DFT results

* lanthanum titanium oxide (La$_2$Ti$_2$O$_7$) (C2/m): DFT-r2SCAN cell volume V 363.2 Å³, number of atoms in the cell 22, volume per atom 16.51 Å³
* Lu$_2$TeS (R$\bar{3}$m): HSEsol+SOC conventional cell volume (hexagonal axes, 12 atoms) 270.2 Å³
* ZrSnPtSe3Te3 (Cm): r2SCAN+D3(BJ) cell volume V (Z = 4) 965.7 Å³
* intermetallic Sc$_2$Ni$_8$AlIn (Immm): vdW-DF3-opt1 conventional cell volume 324.8 Å³, number of formula units Z 2, volume per atom 13.53 Å³
* chromium nitride (Cr$_4$N) (P$\bar{4}$3m): DFT-PBEsol unit cell volume 55.22 Å³, number of formula units Z 1
* RbHI$_2$ (C2/c): r2SCAN+rVV10 unit cell volume (16 atoms) 647.8 Å³
* B2 ScCo: DFT-PBEsol conventional cell volume 29.04 Å³, number of atoms in the cell 2, volume per atom 14.52 Å³
* lithium gallium sulfide (LiGaS$_2$) (I$\bar{4}$2d): DFT (LDA) unit-cell volume (Z = 4) 309.1 Å³
* KAtBr$_2$ (R$\bar{3}$m): r2SCAN+rVV10 conventional cell volume (hexagonal axes, Z = 3) 555.5 Å³
* C40 NbSi2 (P6222): PET-OMat-S (machine-learned potential) cell volume V (Z = 3) 133.2 Å³, volume per atom 14.80 Å³
* yttrium indium sulfide (Y$_4$InS$_3$) (I4/mmm): r2SCAN+SOC conventional cell volume (Z = 2) 375.5 Å³, volume per atom 23.47 Å³
* α-PbO2-type SnO$_2$ (Pbcn): MACE-MPA-0 (machine-learned potential) volume of the unit cell (12 atoms) 147.4 Å³
* U5Si3O (P63/mcm): DFT-r2SCAN conventional cell volume (Z = 2) 360.9 Å³, volume per atom 20.05 Å³
* tantalum molybdenum telluride (TaMo$_2$Te$_6$) (P$\bar{6}$m2): r2SCAN+rVV10 unit cell volume 245.2 Å³, number of atoms in the cell 9
* gallium sulfide (Ga$_2$S$_3$) (Cmc2$_1$): rVV10 volume of the unit cell (20 atoms) 416.9 Å³
* BeHg$_3$Se$_3$Te (Amm2): MACE-MPA-0+D3(BJ) (machine-learned potential) conventional cell volume (Z = 2) 434.2 Å³
* CuAg$_3$Hg$_2$Sn$_2$S$_4$Se$_4$ (P1): GAM volume of the unit cell 448.2 Å³, number of formula units Z 1
* scandium niobium telluride (Sc$_4$NbTe$_4$) (C2/m): PET-MAD-S 1.6 (machine-learned potential) conventional cell volume (18 atoms) 466.8 Å³
* Mg$_3$CdZnSeTe$_4$ (Cm): MACE-MPA-0 (machine-learned potential) conventional cell volume 650.6 Å³, number of formula units Z 2
* TaMo3S8 (Pmm2): r2SCAN+D3(BJ) conventional cell volume 218.5 Å³, number of atoms in the cell 12
* B2 LiAu: DFT-r2SCAN conventional cell volume (Z = 1) 29.98 Å³, volume per atom 14.99 Å³
* intermetallic Li$_{15}$Ga$_4$ (P$\bar{1}$): DFT-PBE cell volume V 313.9 Å³, number of atoms in the cell 19
* K$_2$Cd$_2$OSe$_2$ (C2/m): DFT-HSE06 unit-cell volume 362.1 Å³, number of atoms in the cell 14, volume per atom 25.87 Å³
* intermetallic Co$_2$Al$_5$ (P6$_3$/mmc): DFT-r2SCAN unit cell volume (Z = 4) 376.0 Å³, volume per atom 13.43 Å³
* strontium oxide (SrO$_2$) (I4/mmm): MS2 cell volume V (Z = 2) 83.76 Å³
* davemaoite (CaSiO$_3$) (Pm$\bar{3}$m): r2SCAN50 unit cell volume (Z = 1) 43.98 Å³
* FeB-type HfSi: DFT-r2SCAN unit cell volume 135.4 Å³, number of atoms in the cell 8, volume per atom 16.92 Å³
* Ga$_4$Sb$_3$As (P$\bar{4}$3m): PET-OMAD-S (machine-learned potential) unit-cell volume (8 atoms) 215.8 Å³, volume per atom 26.98 Å³
* intermetallic CaPdIn$_4$ (Cmcm): DFT-r2SCAN volume of the conventional unit cell (24 atoms) 566.9 Å³
* magnesium carbide (Mg$_2$C$_3$) (Fdd2): r2SCAN+rVV10 cell volume 486.0 Å³, number of formula units Z 8
* MoS2 (P63mc): DFT (LDA) unit-cell volume (Z = 2) 97.99 Å³, volume per atom 16.33 Å³
* WNbSiGe (Pmm2): DFT-PBEsol unit cell volume 124.5 Å³, number of formula units Z 2, volume per atom 15.57 Å³